{"formula": "baddeleyite-type hafnium(IV) oxide", "case": "Ba replacing Hf complexed with Zr replacing Hf", "xc": "PBE0", "metastable (−/2−) level relative to the valence band maximum [eV]": 1.90}
{"formula": "m-zirconium(IV) oxide", "case": "Mg replacing Zr complexed with N replacing O", "xc": "DFT-r2SCAN", "metastable (4+/3+) level relative to the valence band maximum [eV]": -0.57, "metastable (0/−) level relative to the valence band maximum [eV]": 1.81, "metastable (−/2−) level relative to the valence band maximum [eV]": 1.78, "metastable (2−/3−) level relative to the valence band maximum [eV]": 1.69}
{"formula": "anatase titanium(IV) oxide", "case": "F replacing O complexed with a Ti vacancy", "xc": "DFT-HSE06", "remark": "the host may rearrange around F_O–v_Ti(0)", "metastable (0/−) level relative to the valence band maximum [eV]": 1.92, "metastable (0/−) level's depth below the conduction band minimum [eV]": 1.72}
{"formula": "β-Si3N4", "sg": "P63/m", "case": "Al on Si's site next to Si on N's site", "xc": "DFT-r2SCAN", "metastable (3+/2+) level relative to the valence band maximum [eV]": -0.29, "metastable (2+/+) level relative to the valence band maximum [eV]": 1.19, "metastable (+/0) level relative to the valence band maximum [eV]": 1.22, "metastable (0/−) level relative to the valence band maximum [eV]": 3.20, "metastable (−/2−) level relative to the valence band maximum [eV]": 2.88}
{"formula": "α-quartz SiO2", "sg": "P3221", "case": "Si vacancy", "xc": "DFT-r2SCAN", "metastable (0/−) level relative to the valence band maximum [eV]": 3.29}
{"formula": "4H-carborundum", "sg": "P6_3mc", "case": "B replacing Si complexed with a F interstitial", "xc": "DFT-HSE06", "remark": "B_Si–F_i can rearrange into a lower defect", "metastable (0/−) level relative to the valence band maximum [eV]": 2.76, "metastable (0/−) level's depth below the conduction band minimum [eV]": 0.38, "metastable (−/2−) level relative to the valence band maximum [eV]": 1.65, "metastable (−/2−) level's depth below the conduction band minimum [eV]": 1.49}
{"formula": "β-Ga2O3", "sg": "C2/m", "case": "Be on Ga's site next to S on O's site", "xc": "DFT-r2SCAN", "metastable (3+/2+) level relative to the valence band maximum [eV]": 1.25, "metastable (2+/+) level relative to the valence band maximum [eV]": 0.42, "metastable (+/0) level relative to the valence band maximum [eV]": 1.12, "metastable (0/−) level relative to the valence band maximum [eV]": 1.22}
{"formula": "cubic indium monophosphide", "sg": "F-43m", "case": "Cd replacing In complexed with an In vacancy", "xc": "DFT-r2SCAN", "remark": "Cd_In–v_In can rearrange into a lower defect", "metastable (−/2−) level relative to the valence band maximum [eV]": 0.65, "metastable (2−/3−) level relative to the valence band maximum [eV]": 0.76}